DFT (r2SCAN) gives VFeGa (I4mm) a bulk modulus of 201 GPa.
DFT (r2SCAN) gives orthorhombic MgAgGa6 intermetallic (No. 65) an imaginary dielectric function ε_2 (interband only) at 0.5 eV of 208, an imaginary dielectric function ε_2 (interband only) at 0.75 eV of 123, an imaginary dielectric function ε_2 (interband only) at 1 eV of 89, an imaginary dielectric function ε_2 (interband only) at 1.25 eV of 61, an imaginary dielectric function ε_2 (interband only) at 1.5 eV of 38 and an imaginary dielectric function ε_2 (interband only) at 2 eV of 17.
PBEsol+DMFT gives orthorhombic titanium monoselenide (TiSe) (No. 62) a largest local d moment surviving at long times in the paramagnet of 0.243 μB, a max. instantaneous d moment of 1.636 μB and an effective mass enhancement of 1.350.
r2SCAN+U predicts that MnCrO4 (Cmmm) has a calculated density of 5.02 g/cc and a total DOS at the Fermi energy of 0.314 per eV per atom.
DFT (r2SCAN) gives β-molybdenum monoboride (at 300 K) a cubic force at classical thermal amplitudes (% of harmonic) of 12, a Γ_4ph as a percentage of Γ_total for heat-carrying phonons of 2 and a percentage contribution of tunneling to thermal conductivity of 0.00.
DFT (r2SCAN) gives orthorhombic BaAg2Al4 intermetallic (No. 65) an optical absorption per unit volume of a small spherical particle in water between 400 and 700 nm of 11 μm²/μm³ and an optical absorption per unit volume of a small spherical particle in water between 700 and 1350 nm of 3.5 μm²/μm³.
DFT (r2SCAN) gives tetragonal Y2Pd3GaAl4 intermetallic (No. 115) a bare Drude plasma energy of 4.91 eV, a lowest unscreened intraband plasma energy over electric-field directions of 3.21 eV, an energy of the lowest plasmon mode of 14.26 eV, a −ε_1/ε_2 at 633 nm of 0.85, a solar absorptivity of the opaque material of 36 % and a daylight transmittance of a 10 nm film of 39 %.
PBEsol+DMFT gives monoclinic Mn3FeB4 (manganese iron boride) (No. 6) a largest local d moment surviving at long times in the paramagnet of 1.276 μB, a max. instantaneous d moment of 2.255 μB and an effective mass enhancement of 2.789.
r2SCAN+rVV10 gives glassy (SiO2)0.698(Al2O3)0.183(CaO)0.118 (remark: a learned potential made the glass) a Cahill minimum lattice thermal conductivity at 300 K of 1.0 W m⁻¹ K⁻¹, a high-temperature minimum thermal conductivity (Cahill model) of 1.2 W m⁻¹ K⁻¹, a longitudinal sound speed c_L of 5.74 km/s and a shear wave velocity of 3.44 km/s.
DFT (r2SCAN) predicts that rhombohedral Ta2V3Cr intermetallic (No. 166) has a number of electrons in occupied 5d states per Ta atom of 4.0, a tantalum 5d band centre (filled states only, Fermi level at zero) of -1.56 eV, a number of electrons in occupied 3d states per V atom of 4.0, a vanadium 3d band centre (filled states only, Fermi level at zero) of -1.32 eV, a number of electrons in occupied 3d states per Cr atom of 5.3 and a chromium 3d band centre (filled states only, Fermi level at zero) of -1.38 eV.
DFT (r2SCAN) gives hexagonal LaMg2Zn3 intermetallic (No. 191) a Bader volume averaged over La sites of 26.6 Å³, a Bader volume averaged over Mg sites of 6.8 Å³ and a Bader volume averaged over Zn sites of 27.3 Å³.
r2SCAN+rVV10 predicts that the (112) surface of Ba2ZrF8 (Pnma) has a surface energy of 0.60 J/m^2.
r2SCAN+rVV10 gives CuAlSe2(101) on SrCaSi(100) a work per unit area to separate the interface into two free surfaces of 1.09 J/m^2, a shortest interatomic distance across the interface of 2.44 Å and an interface dipole Δ of 3.03 eV.
r2SCAN+U+rVV10 predicts that monoclinic MnHAsO4·H2O (No. 4) has a largest atomic magnetic moment of 4.25 μB, a μ_0M of 0.00 T and an energetic preference for ferromagnetism over the lowest-lying alternative ordering of -4 meV per magnetic atom.
r2SCAN+rVV10 shifted to the HSE06 gap predicts that monoclinic Rh2S2IBr (No. 8) has a static refractive index n(0) of 3.17, an ε_∞ of 10.1, a real refractive index (589 nm) of 4.16, a birefringence Δn at long wavelengths of 0.610, a birefringence value (Δn) at λ = 589 nm of 1.093 and a direct absorption edge (α = 1 μm⁻¹) of 1.78 eV.
DFT (r2SCAN) gives LaRu2Si2 (I4/mmm) a square root of the c-axis mean-square displacement (MSD) of La at 298 K of 0.076 Å, a 298 K rms displacement ⟨u_⊥c²⟩^(1/2) of lanthanum atoms of 0.075 Å, a square root of the c-axis mean-square displacement (MSD) of Ru at 298 K of 0.072 Å, a 298 K rms displacement ⟨u_⊥c²⟩^(1/2) of ruthenium atoms of 0.055 Å, a square root of the c-axis mean-square displacement (MSD) of Si at 298 K of 0.081 Å and a 298 K rms displacement ⟨u_⊥c²⟩^(1/2) of silicon atoms of 0.064 Å.
DFT (r2SCAN) gives K2MgWO2(PO4)2 (P41212) an electron band mass of 16.00 m_e.
hybrid DFT (HSE06) predicts that a native Se interstitial (Se_i) in triclinic GaPSeS3 (No. 1) (remark: further charges may be stable) has a (0/+2) CTL above the VBM of 0.60 eV, a (0/+2) CTL below the CBM of 2.53 eV, a (-2/0) CTL above the VBM of 3.04 eV and a (-2/0) CTL below the CBM of 0.10 eV.
DFT (PBEsol) predicts that trigonal lanthanum yttrium oxide (LaYO3) (No. 164) (at 5 GPa) has a lowest q = 0 optical phonon frequency ν_opt (minus sign if imaginary) of 80.98 cm-1, an orientation-averaged phonon thermal conductivity at 300 K of 5.264 W m⁻¹ K⁻¹, a κ_lat ⊥ c at 300 K of 5.181 W m⁻¹ K⁻¹, a c-axis lattice thermal conductivity at 300 K of 5.429 W m⁻¹ K⁻¹ and an orientation-averaged phonon thermal conductivity at 300 K for isotopically pure material of 5.265 W m⁻¹ K⁻¹.
r2SCAN+U predicts that trigonal LiBiMnF6 (lithium bismuth manganese fluoride) (No. 163) has a m_h* (ab plane) of 5.2 m_e.
DFT (r2SCAN) predicts that BaLuSi4N7 (P63mc) has a V/N of 11.8 Å³ per atom.
r2SCAN+rVV10 gives monolayer WSTe stacked on monolayer MoS2 an areal binding energy of 18.54 meV/Å^2, an interlayer distance d of 3.672 Å and an interface dipole Δ of -0.16 eV.
hybrid DFT (HSE06) predicts that cubic Zr3TiS8 (zirconium titanium sulfide) (No. 215) has a calculated band gap of 1.51 eV.
DFT (r2SCAN) predicts that tetragonal Zn2SnSe4 (zinc tin selenide) (No. 121) has a calculated density of 5.19 g/cc, a decomposition energy (negative if stable) of 19 meV atom⁻¹ and a cohesive energy E_c of 2.98 eV atom⁻¹.
hybrid DFT (HSE06) predicts that Nb3Sb2Te5 (Pn-3m) has a calculated smallest direct gap of 1.31 eV.
PBEsol+SOC predicts that tetragonal Mn2Co4SiGe (No. 123) (-2% biaxial strain in the (001) plane) has a magnetic moment per atom of 1.25 μ_B/atom.
DFT (r2SCAN) predicts that a S–vacancy defect pair (SP–VP) in zinc-blende indium phosphide (No. 216) has a metastable (+1/+2) CTL above the VBM of 0.67 eV.
DFT (r2SCAN) gives genthelvite (Zn4Be3Si3O12S) a maximum polar-mode LO frequency ω_LO of 1034 cm-1.
r2SCAN+rVV10 predicts that monoclinic TlPmSiS4 (No. 11) (remark: 4f levels left out) has an energy above the convex hull of 0.0 meV atom⁻¹, a calculated density of 4.88 g/cc and a formation energy with SOC of -1.350 eV atom⁻¹.
r2SCAN+rVV10 predicts that Sr2Ta2O7(010) on Bi2OS2(001) has a work per unit area to separate the interface into two free surfaces of 0.606 J/m^2, a shortest interatomic distance across the interface of 2.99 Å and an interface dipole Δ of -0.380 eV.
r2SCAN + spin-orbit coupling gives electrons in the conduction band of monoclinic Rb3TlO3 (rubidium thallium oxide) (No. 14) a Seebeck coefficient at 600 K and a carrier concentration of 1e+18 cm⁻³ of -490 μV K⁻¹, a Seebeck coefficient at 600 K and a carrier concentration of 1e+19 cm⁻³ of -295 μV K⁻¹ and a Seebeck coefficient at 600 K and a carrier concentration of 1e+20 cm⁻³ of -123 μV K⁻¹.
DFT (r2SCAN) gives Ni2RhGe (P21) a Bader volume averaged over Ni sites of 10.6 Å³, a Bader volume averaged over Rh sites of 14.9 Å³ and a Bader volume averaged over Ge sites of 12.2 Å³.